With r2SCAN, we obtain for electron self-trapping in two-layer pseudowollastonite (CaSiO$_3$) (remark: no self-trapped carrier was found) a trapping energy E$_{trap}$ of 0.00 eV.
Calculations on a self-trapped hole polaron in chalcopyrite GaSb$_{0.5}$As$_{0.5}$ with r²SCAN+rVV10 (remark: no self-trapped carrier was found) yield a trapping energy E$_{trap}$ of 0.00 eV.
Calculations on a self-trapped hole polaron in ScCoSm$_2$O$_6$ (P2$_1$/c) with r2SCAN yield a trapping energy E$_{trap}$ of 0.42 eV, an energy level above the valence band maximum of 1.04 eV, a distortion energy E$_{dist}$ of 0.62 eV and a hopping energy barrier E$_{hop}$ of 0.14 eV.
Calculations on electron self-trapping in ordered Mg$_{0.75}$Cd$_{0.125}$Zn$_{0.125}$O (P4/mmm) with r2SCAN (remark: no self-trapped carrier was found) yield a trapping energy E$_{trap}$ of 0.00 eV.
Calculations on electron self-trapping in alpha-La$_2$S$_3$ with r²SCAN+rVV10 (remark: no self-trapped carrier was found) yield a trapping energy E$_{trap}$ of 0.00 eV.
With r2SCAN, we obtain for a self-trapped hole polaron in ordered AgIn$_{0.5}$Ga$_{0.5}$S$_2$ (I$\bar{4}$) (remark: no self-trapped carrier was found) a trapping energy E$_{trap}$ of 0.00 eV.
Calculations on a self-trapped hole polaron in RuSi$_4$P$_4$ (P1) with r2SCAN (remark: no self-trapped carrier was found) yield a trapping energy E$_{trap}$ of 0.00 eV.
With r²SCAN+rVV10, we obtain for a self-trapped hole polaron in C$_{28}$H$_{20}$Br$_2$HgN$_8$O$_2$ (P$\bar{1}$) (remark: no self-trapped carrier was found) a trapping energy E$_{trap}$ of 0.00 eV.
Calculations on a self-trapped electron in Ba2Y(CO3)2F3 (Pbcn) with r2SCAN yield a trapping energy E$_{trap}$ of 1.87 eV, a trap level below the conduction band edge of 4.50 eV, a distortion energy E$_{dist}$ of 2.63 eV and a hopping energy barrier E$_{hop}$ of 1.03 eV.
With r2SCAN, we obtain for a self-trapped electron in KH3Se2O8 (P21/c) a trapping energy E$_{trap}$ of 2.19 eV, a trap level below the conduction band edge of 4.57 eV, a distortion energy E$_{dist}$ of 2.38 eV and a hopping energy barrier E$_{hop}$ of 1.43 eV.
With r²SCAN+rVV10, we obtain for electron self-trapping in Ca$_8$AsP$_3$I$_4$ (R$\bar{3}$m) (remark: no self-trapped carrier was found) a trapping energy E$_{trap}$ of 0.00 eV.
With r²SCAN+rVV10, we obtain for a self-trapped hole in chalcopyrite CdSnP2 (I-42d) (remark: no self-trapped carrier was found) a trapping energy E$_{trap}$ of 0.00 eV.
With r2SCAN, we obtain for electron self-trapping in enargite-type Cu$_3$PS$_4$ (remark: the carrier may be free) a trapping energy E$_{trap}$ of 0.14 eV, a trap level below the conduction band edge of 0.58 eV and a distortion energy E$_{dist}$ of 0.44 eV.
Calculations on a self-trapped hole polaron in Ti$_2$PtBa$_4$O$_{10}$ (Cmce) with r2SCAN yield a trapping energy E$_{trap}$ of 0.55 eV, an energy level above the valence band maximum of 1.28 eV and a distortion energy E$_{dist}$ of 0.73 eV.
Calculations on electron self-trapping in ZnSr$_2$Si$_2$O$_7$ (P$\bar{4}$2$_1$m) with r2SCAN (remark: no self-trapped carrier was found) yield a trapping energy E$_{trap}$ of 0.00 eV.
Calculations on electron self-trapping in LaPS (Pnma) with r2SCAN (remark: no self-trapped carrier was found) yield a trapping energy E$_{trap}$ of 0.00 eV.
With r²SCAN+rVV10, we obtain for electron self-trapping in SnCdAg$_2$Se$_3$S (Cm) (remark: no self-trapped carrier was found) a trapping energy E$_{trap}$ of 0.00 eV.
With r²SCAN+rVV10, we obtain for electron self-trapping in CdAg$_2$GeTe$_3$Se (Cm) (remark: no self-trapped carrier was found) a trapping energy E$_{trap}$ of 0.00 eV.
Calculations on electron self-trapping in Cs$_2$UO$_9$P$_2$ (Pmmn) with r2SCAN yield a trapping energy E$_{trap}$ of 0.92 eV, a trap level below the conduction band edge of 1.80 eV, a distortion energy E$_{dist}$ of 0.88 eV and a hopping energy barrier E$_{hop}$ of 0.32 eV.
Calculations on a self-trapped hole polaron in V$_2$O$_5$ (Cmcm) with r²SCAN+rVV10 yield a trapping energy E$_{trap}$ of 0.49 eV, an energy level above the valence band maximum of 1.50 eV and a distortion energy E$_{dist}$ of 1.01 eV.